{"compound": "mercury magnesium zinc selenide Hg2MgZn3Se6", "space_group": "Cc", "method": "PBEsol", "volume of the conventional unit cell (48 atoms) [Å³]": 1200}
{"compound": "SnSi2CGe2", "space_group": "Cm", "method": "PBE", "volume of the conventional unit cell [Å³]": 231.5, "number of formula units Z": 2}
{"compound": "intermetallic MgPd8Zn2", "space_group": "C2/m", "method": "r2SCAN", "cell volume V [Å³]": 324.1, "number of formula units Z": 2}
{"compound": "In4Sb3As", "space_group": "P-43m", "method": "PBE", "unit cell volume (8 atoms) [Å³]": 278.1}
{"compound": "Mo3Ru2Al", "space_group": "P4/mmm", "method": "PBEsol", "unit cell volume [Å³]": 87.12, "number of formula units Z": 1, "volume per atom [Å³]": 14.52}
{"compound": "hexagonal WO3", "space_group": "P6/mmm", "method": "PET-OMAD-S (machine-learned potential)", "unit cell volume (Z = 3) [Å³]": 180.6}
{"compound": "intermetallic MnPdCoPt5", "space_group": "Pmm2", "method": "PET-OMat-S (machine-learned potential)", "cell volume (8 atoms) [Å³]": 118.5, "volume per atom [Å³]": 14.82}
{"compound": "nickel silicide Ni2Si", "space_group": "P-62m", "method": "r2SCAN", "conventional cell volume (9 atoms) [Å³]": 96.14}